Computed values

[r²SCAN+U shifted to the HSE06 gap] BaV(SO₄)₂ in R-3: direct optical absorption onset E_onset at 1 μm⁻¹ = 4.83 eV, computed blueshift of the absorption onset from the bandgap = 0.07 eV, direct optical absorption onset E_onset at 10 μm⁻¹ = 8.13 eV, 589 nm absorption coefficient due to k-conserving transitions = 0.00 per μm, ideal solar cell efficiency for a 0.5 μm thick absorber with direct absorption only = 0.0 %
[r²SCAN+rVV10 shifted to the HSE06 gap] C13H15NO5 in P-1: direct optical absorption onset E_onset at 1 μm⁻¹ = 3.50 eV, computed blueshift of the absorption onset from the bandgap = 0.09 eV, direct optical absorption onset E_onset at 10 μm⁻¹ = 3.53 eV, 589 nm absorption coefficient due to k-conserving transitions = 0.00 per μm, ideal solar cell efficiency for a 0.5 μm thick absorber with direct absorption only = 1.2 %
[r²SCAN shifted to the HSE06 gap] K2B2Se3O10 in Pnma: direct optical absorption onset E_onset at 1 μm⁻¹ = 5.68 eV, computed blueshift of the absorption onset from the bandgap = 0.03 eV, direct optical absorption onset E_onset at 10 μm⁻¹ = 6.11 eV, 589 nm absorption coefficient due to k-conserving transitions = 0.00 per μm, ideal solar cell efficiency for a 0.5 μm thick absorber with direct absorption only = 0.0 %
[r²SCAN shifted to the HSE06 gap] NaCuScCl5 in C2/c: direct optical absorption onset E_onset at 1 μm⁻¹ = 3.29 eV, computed blueshift of the absorption onset from the bandgap = 0.13 eV, direct optical absorption onset E_onset at 10 μm⁻¹ = 3.46 eV, 589 nm absorption coefficient due to k-conserving transitions = 0.00 per μm, ideal solar cell efficiency for a 0.5 μm thick absorber with direct absorption only = 2.5 %
[r²SCAN+rVV10 shifted to the HSE06 gap] Al₂Si₄O₁₀(O₂) in P-1: direct optical absorption onset E_onset at 1 μm⁻¹ = 6.98 eV, computed blueshift of the absorption onset from the bandgap = 1.27 eV, direct optical absorption onset E_onset at 10 μm⁻¹ = 9.49 eV, 589 nm absorption coefficient due to k-conserving transitions = 0.00 per μm, ideal solar cell efficiency for a 0.5 μm thick absorber with direct absorption only = 0.0 %
[r²SCAN shifted to the HSE06 gap] SrEu(CN₂)Br₂ in Cm: direct optical absorption onset E_onset at 1 μm⁻¹ = 3.42 eV, computed blueshift of the absorption onset from the bandgap = 0.24 eV, direct optical absorption onset E_onset at 10 μm⁻¹ = 3.52 eV, 589 nm absorption coefficient due to k-conserving transitions = 0.00 per μm, ideal solar cell efficiency for a 0.5 μm thick absorber with direct absorption only = 1.6 %
[r²SCAN+U shifted to the HSE06 gap] NaUBrCl4 in C2/m: direct optical absorption onset E_onset at 1 μm⁻¹ = 3.42 eV, computed blueshift of the absorption onset from the bandgap = 0.29 eV, direct optical absorption onset E_onset at 10 μm⁻¹ = 4.67 eV, 589 nm absorption coefficient due to k-conserving transitions = 0.00 per μm, ideal solar cell efficiency for a 0.5 μm thick absorber with direct absorption only = 0.9 %
[r²SCAN+rVV10 shifted to the HSE06 gap] Rb₃K₄AgBr₈ in C2/m: direct optical absorption onset E_onset at 1 μm⁻¹ = 4.97 eV, computed blueshift of the absorption onset from the bandgap = 0.74 eV, direct optical absorption onset E_onset at 10 μm⁻¹ = 5.66 eV, 589 nm absorption coefficient due to k-conserving transitions = 0.00 per μm, ideal solar cell efficiency for a 0.5 μm thick absorber with direct absorption only = 0.0 %
[r²SCAN shifted to the HSE06 gap] RbGaP4O12 in C2/m: direct optical absorption onset E_onset at 1 μm⁻¹ = 7.64 eV, computed blueshift of the absorption onset from the bandgap = 0.77 eV, direct optical absorption onset E_onset at 10 μm⁻¹ = 8.78 eV, 589 nm absorption coefficient due to k-conserving transitions = 0.00 per μm, ideal solar cell efficiency for a 0.5 μm thick absorber with direct absorption only = 0.0 %
[r²SCAN+U shifted to the HSE06 gap] Ba₂Co₂ClF₇ in P2₁/m: direct optical absorption onset E_onset at 1 μm⁻¹ = 5.93 eV, computed blueshift of the absorption onset from the bandgap = 1.01 eV, direct optical absorption onset E_onset at 10 μm⁻¹ = 6.97 eV, 589 nm absorption coefficient due to k-conserving transitions = 0.00 per μm, ideal solar cell efficiency for a 0.5 μm thick absorber with direct absorption only = 0.0 %
[r²SCAN+rVV10 shifted to the HSE06 gap] C₈H₂₄AlGe₂P in P-1: direct optical absorption onset E_onset at 1 μm⁻¹ = 5.33 eV, computed blueshift of the absorption onset from the bandgap = 0.40 eV, direct optical absorption onset E_onset at 10 μm⁻¹ = 5.76 eV, 589 nm absorption coefficient due to k-conserving transitions = 0.00 per μm, ideal solar cell efficiency for a 0.5 μm thick absorber with direct absorption only = 0.0 %
[r²SCAN shifted to the HSE06 gap] SrHClF₂ in P2₁/m: direct optical absorption onset E_onset at 1 μm⁻¹ = 7.17 eV, computed blueshift of the absorption onset from the bandgap = 0.12 eV, direct optical absorption onset E_onset at 10 μm⁻¹ = 8.50 eV, 589 nm absorption coefficient due to k-conserving transitions = 0.00 per μm, ideal solar cell efficiency for a 0.5 μm thick absorber with direct absorption only = 0.0 %